Computed values

r2SCAN predicts that Au5Sr6Sb in Immm has a minimum Sr–Au interatomic distance of 3.25 Å and a minimum Sr–Sb interatomic distance of 3.35 Å.

r2SCAN predicts that double perovskite IrCoLa2O6 (remark: 34% if the elements aren't told apart) has a percentage area of the main crystallographic form in the equilibrium habit of 20 %.

r2SCAN predicts that PbLi2SiSe4 in Cm has a DOS effective mass md* of the conduction band of 1.1 mₑ, an effective density of states in the conduction band at room temperature of 3e+19 per cm³, an energy distance from the lowest conduction band to the next of 0.51 eV, a mh of 0.67 mₑ, a hole density-of-states effective mass of 0.83 mₑ and an effective density of states in the valence band at room temperature of 1.9e+19 per cm³.

r2SCAN predicts that Mg2Nd in Fd-3m has an electric field gradient Vzz at Nd of 0.00 ×10²¹ V/m², an electric field gradient Vzz at Mg of 0.74 ×10²¹ V/m², a magnesium electric field gradient (EFG) asymmetry parameter of 0.00, a magnitude of e²qQ/h at the Mg site of 3.54 MHz and a maximum magnesium nuclear quadrupole resonance (NQR) frequency of 1.06 MHz.

HSE06 gives MgCN2 in R-3m a computed smallest direct gap of 5.94 eV.

r2SCAN gives YPt4Ga2Al in R-3m an imaginary part of the interband dielectric function at 3 eV of 7.0 and an imaginary part of the interband dielectric function at 5 eV of 7.5.

r2SCAN+rVV10 gives double perovskite GaAgCs2Br6(2 1 0) surface a surface energy per unit area of 0.30 J m-2.

HSE06 + SOC predicts that Bi2Te3 in C2/m has a 300 K intrinsic carrier concentration of 5.4e+17 per cm³, a 600 K intrinsic carrier concentration of 8.3e+18 per cm³ and a 900 K intrinsic carrier concentration of 3e+19 per cm³.

r2SCAN gives BiZnPt in F-43m a V/N of 21.4 Å³ per atom.

PBEsol predicts that HgAg2SiSe4 in Pmn2_1 has a minimum optical phonon frequency ω_min at the Γ point (imaginary modes negative) of 15.91 cm-1.

r2SCAN+rVV10 predicts that orthorhombic SiAs2 in Pbam (at 600 K) has a cubic anharmonic force as a percentage of the harmonic force at classical thermal displacements of 20, a percent 4-phonon contribution to τ⁻¹ of heat-carrying phonons of 13 and a percentage contribution of tunneling to thermal conductivity of 1.

r2SCAN + SOC gives Ag2BO2F in Cmcm a 900 K thermoelectric power (TEP) without doping of -498 μV K⁻¹.

r2SCAN+SOC gives Mg incorporated on the Ti sublattice (MgTi) in Al2Ta5TiC4 in P3m1 (1 of 4 replaced) an electronic density of states near the Fermi level (within about 0.4 eV) of 0.275 states/eV per atom.

r2SCAN gives Mn5Sc2B4 in Fmmm a Sc 3d partial density of states at the Fermi level per eV per Sc atom of 0.44, a Mn 3d partial density of states at the Fermi level per eV per Mn atom of 0.57 and a B 2p partial density of states at the Fermi level per eV per B atom of 0.091.

r2SCAN predicts that Sn2Ga2Sr2Ba in Immm has an electric field gradient Vzz at Ba of 3.72 ×10²¹ V/m², a barium electric field gradient (EFG) asymmetry parameter of 0.88, a magnitude of e²qQ/h at the Ba site of 21.2 MHz, a maximum barium nuclear quadrupole resonance (NQR) frequency of 11.9 MHz, an electric field gradient Vzz at Sr of -0.87 ×10²¹ V/m² and a strontium electric field gradient (EFG) asymmetry parameter of 0.46.

r2SCAN+rVV10 gives Sn3PbBr8 in R-3m an energy above the convex hull of 50 meV/atom, a cohesive energy per atom of 2.95 eV/atom, a volumetric mass density of 4.86 g/cm³ and a ΔHf (incl. SOC) of -0.806 eV/atom.

HSE03 predicts that Al2NiPt in Fm-3m has an electronic density of states near the Fermi level (within about 0.2 eV) of 0.289 states/eV per atom and an average band velocity magnitude at EF of 10.47 10⁵ m/s.

r2SCAN gives PdIr3Sr2Ge4 in P-4m2 an unscreened Drude plasma frequency ħω_p of 3.73 eV, an unscreened plasma energy (minimum over polarisation directions) of 1.91 eV, an energy of the lowest plasmon mode of 15.13 eV, a localized surface plasmon resonance quality factor −ε1/ε2 at 633 nm of 0.77, an αs (opaque sample) of 37 % and a visible transmittance T_vis at a film thickness of 10 nm of 37 %.

HSE06 predicts that V5FeTe12 in P2_1/m has a computed electronic band gap of 0.00 eV.

r2SCAN gives Cu4BaSe4 in I4/m a L* of 52, a CIELAB a* of -6, a CIE 1976 b* coordinate of -8 and a C* (CIELAB color) of 10.

PBEsol predicts that Zr2Hf2N3 in I4/mmm has a minimum optical phonon frequency ω_min at the Γ point (imaginary modes negative) of 151.8 cm-1, a basal-plane ρe-ph at room temperature of 32.56 μΩ cm, a phonon resistivity ρph parallel to c at room temperature of 29.48 μΩ cm, a total EPC strength λ of 0.537 and a mean free path of electrons at room temperature of 5.300 nm.

r2SCAN predicts that CsBi4F13 in I-4 has an electric field gradient Vzz at Cs of -14.3 ×10²¹ V/m², a cesium electric field gradient (EFG) asymmetry parameter of 0.00, a magnitude of e²qQ/h at the Cs site of 1.19 MHz, a maximum cesium nuclear quadrupole resonance (NQR) frequency of 0.255 MHz, an electric field gradient Vzz at Bi of -34.8 ×10²¹ V/m² and a bismuth electric field gradient (EFG) asymmetry parameter of 0.32.

GFN1-xTB (tight binding) gives Ag2TeI4 in I4/m (+1.6% biaxial strain in (100), no Poisson relaxation) (remark: without LO-TO splitting) a highest optical phonon frequency at Γ of 170 cm-1.

r2SCAN gives the (001) surface of monoclinic CsSnCl3 in P21/c (7.7 Å film) (remark: doubtful: it includes the strain energy of another functional's geometry) a surface energy per unit area of 0.07 J m-2.